DFT results

[r2SCAN+U+rVV10] AgMnSbCl₆ (space group P-31c, #163): total spin moment per formula unit = 0.00 μB
[r2SCAN] TaVS₆ (space group P-1, #2): total spin moment per formula unit = 0.00 μB
[r2SCAN] Y₃Pt₂Ga₉ (space group Immm, #71): total spin moment per formula unit = 0.00 μB
[r2SCANh] orthorhombic LuFeO3 (space group Pnma) (remark: in its own antiferromagnetic order): total spin moment per formula unit = 0.00 μB
[r2SCAN] BaLaF5 (space group C2/c): total spin moment per formula unit = 0.00 μB
[r2SCAN] HfTiCoSi₂ (space group I-4m2, #119) (remark: another spin order may be lower): total spin moment per formula unit = 1.74 μB
[PBEsol] MnRu₂Zn (space group R-3m, #166): total spin moment per formula unit = 0.00 μB
[r2SCAN] Ag₃Sb₂Br₉ (space group P3, #143): total spin moment per formula unit = 0.00 μB
[r2SCAN] Sc₄Hf₃Zr₂C₆N₂HF (space group R-3m, #166): total spin moment per formula unit = 0.00 μB
[r2SCAN+rVV10] Au6InAl2 (space group I4/mmm): total spin moment per formula unit = 0.00 μB
[r2SCAN] Ba₂La₂Bi₃ (space group R-3m, #166) (remark: the magnetic order is undecided): total spin moment per formula unit = 1.00 μB
[r2SCAN+rVV10] AgAsO3 (space group R-3): total spin moment per formula unit = 0.00 μB
[HSE06] Ti₈Co₃Cu₅ (space group P4mm, #99) (remark: another spin order may be lower): total spin moment per formula unit = 4.65 μB
[r2SCAN] Y₂O₂Se (space group P-3m1, #164): total spin moment per formula unit = 0.00 μB
[PBE] K₂W₃P₃ (space group P-6m2, #187): total spin moment per formula unit = 0.00 μB
[r2SCAN+rVV10] Ba5(BO3)3Br (space group C2221): total spin moment per formula unit = 0.00 μB
[PBEsol] NaSmSe₂ (space group R-3m, #166) (remark: other calculations of this phase find no net moment): total spin moment per formula unit = 5.0 μB
[TPSS] PdNi (space group R-3m, #166): total spin moment per formula unit = 1.08 μB
[r2SCAN] Dy₁₂Si₁₂O₄₁ (space group C2/m, #12) (remark: 4f moments left out): total spin moment per formula unit = 0.00 μB
[r2SCAN+rVV10] K₂RuBr₆ (space group I4/mmm, #139): total spin moment per formula unit = 0.00 μB
[r2SCAN] WTe (space group P6₃/m, #176): total spin moment per formula unit = 0.00 μB
[r2SCAN] Ca2Hf3O8 (space group C2/m): total spin moment per formula unit = 0.00 μB
[PBE] Ti₂ZnB₂ (space group P-6m2, #187): total spin moment per formula unit = 0.00 μB
[r2SCAN+rVV10] Tl₄SnS₃ (space group P4/ncc, #130): total spin moment per formula unit = 0.00 μB
[PBE] HfTaVO6 (space group P312): total spin moment per formula unit = 0.00 μB
[HSE06@PBE] K3MoI6 (space group Fm-3m) (remark: another spin order may be lower): total spin moment per formula unit = 3.0 μB
[r2SCAN] Ba3ZnO4 (space group Pnma): total spin moment per formula unit = 0.00 μB
[r2SCAN] BaSrPb₂O₆ (space group Pmc2₁, #26): total spin moment per formula unit = 0.00 μB
[r2SCAN+rVV10] Ba₂As₃P₄Br (space group P2₁/m, #11): total spin moment per formula unit = 0.00 μB
[r2SCAN] Li₂BeGeO₄ (space group I-4, #82): total spin moment per formula unit = 0.00 μB
[r2SCAN+rVV10] CsK2In2AlSe6 (space group C2): total spin moment per formula unit = 0.00 μB
[r2SCAN+rVV10] Ag₂Sc₂NpSe₆ (space group C2/m, #12): total spin moment per formula unit = 0.00 μB